We ran r2SCAN on monoclinic calcium yttrium selenide CaY5Se6 (C2/m, no. 12) and found that its g(EF) is 0.42 per eV per atom.

When trigonal RbKSeO3 (P-3m1, no. 164) is calculated with HSE06, the calculated Eg^dir is 5.94 eV and the calculated band gap including spin-orbit coupling is 5.70 eV.

When orthorhombic Sr-Y-Al-Ga compound SrYAl2Ga2 (Imm2, no. 44) is calculated with r2SCAN, the mean Ga–neighbor distance (6 nearest neighbors) is 2.833 Å.

We ran DD-RSH-CAM on a C_i center in hexagonal boron nitride and found that its zero-phonon line (ZPL) for electron capture at q = 0 is 3.78 eV, its average phonon energy ⟨ħω⟩ for electron trapping at a defect of charge 0 is 127 meV, its photoluminescence peak energy for radiative recombination of a conduction-band electron with the defect in charge state 0 is 3.06 eV and its free-to-bound emission linewidth at 300 K (electron capture in charge state 0) is 0.71 eV.

When the triclinic Ag2C3S3(111) surface (P-1, no. 2) is calculated with r2SCAN, the specific surface energy is 0.17 J/m².

We ran r2SCAN on tetragonal TbBi2O4I (P4/mmm, no. 123) (for T = 600 K) and found that its phononic part of the thermal conductivity is 2.7 W/mK, its lattice thermal conductivity κl in the absence of isotopic disorder is 2.7 W/mK, its κL at 100 nm grain size is 2.3 W/mK, its thermal diffusivity due to phonons is 1.3 mm²/s, its constant-volume volumetric heat capacity ρc_v is 2.14 MJ/(m³ K) and its heat-capacity-weighted anharmonic phonon linewidth as a percentage of frequency is 6.7.

When orthorhombic lanthanum platinum zinc phosphide La2Pt6ZnP (Pmmn, no. 59) is calculated with r2SCAN, the DOS at the Fermi level (SOC included) is 0.51 per eV per atom and the cohesive energy including spin-orbit coupling is 5.31 eV atom⁻¹.

We ran r²SCAN+rVV10 on YZn(110) grown on CaO2H2(0001) and found that its shortest interfacial contact distance is 1.74 Å and its interface dipole is 3.19 eV.